We ran r2SCAN meta-GGA on YPdSn (P-62m) and found that its σ_abs/V for a small spherical nanoparticle in water at λ = 400–700 nm is 15 μm²/μm³ and its σ_abs/V for a small spherical nanoparticle in water at λ = 700–1350 nm is 8.4 μm²/μm³. When Ti5TaSn2 (I4/mmm) is calculated with r2SCAN meta-GGA, the σ_abs/V for a small spherical nanoparticle in water at λ = 400–700 nm is 12 μm²/μm³ and the σ_abs/V for a small spherical nanoparticle in water at λ = 700–1350 nm is 5.1 μm²/μm³. We ran r²SCAN+rVV10 on WMo3Te2Se2S4 (P3m1) and found that its σ_abs/V for a small spherical nanoparticle in water at λ = 400–700 nm is 5.7 μm²/μm³ and its σ_abs/V for a small spherical nanoparticle in water at λ = 700–1350 nm is 0.98 μm²/μm³. When VCr2Mn (F-43m) is calculated with r2SCAN meta-GGA, the σ_abs/V for a small spherical nanoparticle in water at λ = 400–700 nm is 9.5 μm²/μm³ and the σ_abs/V for a small spherical nanoparticle in water at λ = 700–1350 nm is 3.6 μm²/μm³. When Y2AgSi (Amm2) is calculated with r2SCAN meta-GGA, the σ_abs/V for a small spherical nanoparticle in water at λ = 400–700 nm is 22 μm²/μm³ and the σ_abs/V for a small spherical nanoparticle in water at λ = 700–1350 nm is 6.7 μm²/μm³. When Nb4GeB2P (P-6m2) is calculated with r2SCAN meta-GGA, the σ_abs/V for a small spherical nanoparticle in water at λ = 400–700 nm is 12 μm²/μm³ and the σ_abs/V for a small spherical nanoparticle in water at λ = 700–1350 nm is 4.1 μm²/μm³. When Cr5Ir (Cmmm) is calculated with r2SCAN meta-GGA, the σ_abs/V for a small spherical nanoparticle in water at λ = 400–700 nm is 10 μm²/μm³ and the σ_abs/V for a small spherical nanoparticle in water at λ = 700–1350 nm is 3.4 μm²/μm³. When Hf2GeP (P63/mmc) is calculated with r2SCAN meta-GGA, the σ_abs/V for a small spherical nanoparticle in water at λ = 400–700 nm is 11 μm²/μm³ and the σ_abs/V for a small spherical nanoparticle in water at λ = 700–1350 nm is 5.3 μm²/μm³. When La2Mg15In2 (R-3m) is calculated with r2SCAN meta-GGA, the σ_abs/V for a small spherical nanoparticle in water at λ = 400–700 nm is 11 μm²/μm³ and the σ_abs/V for a small spherical nanoparticle in water at λ = 700–1350 nm is 2.6 μm²/μm³. When YRhZn2 (Cmcm) is calculated with r2SCAN meta-GGA, the σ_abs/V for a small spherical nanoparticle in water at λ = 400–700 nm is 19 μm²/μm³ and the σ_abs/V for a small spherical nanoparticle in water at λ = 700–1350 nm is 4.4 μm²/μm³. We ran r2SCAN meta-GGA on Ca2CuSi2 (C2/m) and found that its σ_abs/V for a small spherical nanoparticle in water at λ = 400–700 nm is 12 μm²/μm³ and its σ_abs/V for a small spherical nanoparticle in water at λ = 700–1350 nm is 7.2 μm²/μm³. When YWGe3 (P6_3/mmc) is calculated with r2SCAN meta-GGA, the σ_abs/V for a small spherical nanoparticle in water at λ = 400–700 nm is 8.2 μm²/μm³ and the σ_abs/V for a small spherical nanoparticle in water at λ = 700–1350 nm is 5.0 μm²/μm³.